First-principles data

With r²SCAN, we obtain for TiPt$_{6}$In in P4/mmm a worst-axis resistivity scaling figure of merit ρ$_{0}$ × λ of 17.8 ×10⁻¹⁶ Ω m².

Calculations on CaNi2Sb2 in C2/m with r²SCAN yield a worst-axis resistivity scaling figure of merit ρ$_{0}$ × λ of 15.6 ×10⁻¹⁶ Ω m².

Calculations on BaIrN in P42/mmc with r²SCAN yield a worst-axis resistivity scaling figure of merit ρ$_{0}$ × λ of 56.5 ×10⁻¹⁶ Ω m².

Calculations on MgCo$_{2}$NiC in P4/mmm with r²SCAN yield a worst-axis resistivity scaling figure of merit ρ$_{0}$ × λ of 128 ×10⁻¹⁶ Ω m².

Calculations on Ca$_{2}$Ru$_{2}$B$_{2}$C in C2/m with r²SCAN yield a worst-axis resistivity scaling figure of merit ρ$_{0}$ × λ of 47.5 ×10⁻¹⁶ Ω m².

With r2SCAN+U, we obtain for SrLaTi$_{2}$O$_{6}$ in I-42m a worst-axis resistivity scaling figure of merit ρ$_{0}$ × λ of 30.1 ×10⁻¹⁶ Ω m² and a charge-current spin polarization P$_{j}$ of 100 %.

Calculations on NdPtAl in Pnma with r²SCAN yield a worst-axis resistivity scaling figure of merit ρ$_{0}$ × λ of 25.4 ×10⁻¹⁶ Ω m².

With r²SCAN, we obtain for ordered Cu$_{7}$In$_{0.5}$Ga$_{0.5}$ in P4/mmm a worst-axis resistivity scaling figure of merit ρ$_{0}$ × λ of 8.80 ×10⁻¹⁶ Ω m².

With r²SCAN, we obtain for LaNi$_{4}$As$_{3}$ in P4/mmm a worst-axis resistivity scaling figure of merit ρ$_{0}$ × λ of 18.5 ×10⁻¹⁶ Ω m².

Calculations on Mn$_{2}$O$_{3}$F in C2 with r2SCAN+U yield a worst-axis resistivity scaling figure of merit ρ$_{0}$ × λ of 265 ×10⁻¹⁶ Ω m² and a charge-current spin polarization P$_{j}$ of 100 %.

With r²SCAN, we obtain for Nd2Co12P7 in P-6 a worst-axis resistivity scaling figure of merit ρ$_{0}$ × λ of 50.3 ×10⁻¹⁶ Ω m² and a charge-current spin polarization P$_{j}$ of 55 %.

With r2SCAN+U, we obtain for PbFe(BO$_{3}$)$_{2}$ in R-3 a worst-axis resistivity scaling figure of merit ρ$_{0}$ × λ of 561 ×10⁻¹⁶ Ω m² and a charge-current spin polarization P$_{j}$ of 14 %.

Calculations on Sc4NiAu3 in P4/mmm with r²SCAN yield a worst-axis resistivity scaling figure of merit ρ$_{0}$ × λ of 10.9 ×10⁻¹⁶ Ω m².

Calculations on NiRh$_{4}$Ir$_{5}$ in P4/mmm with r²SCAN yield a worst-axis resistivity scaling figure of merit ρ$_{0}$ × λ of 5.78 ×10⁻¹⁶ Ω m².

Calculations on CaGa4 in C2/m with r²SCAN yield a worst-axis resistivity scaling figure of merit ρ$_{0}$ × λ of 64.8 ×10⁻¹⁶ Ω m².

Calculations on V$_{5}$As$_{3}$ in I4/mcm with r²SCAN yield a worst-axis resistivity scaling figure of merit ρ$_{0}$ × λ of 36.5 ×10⁻¹⁶ Ω m².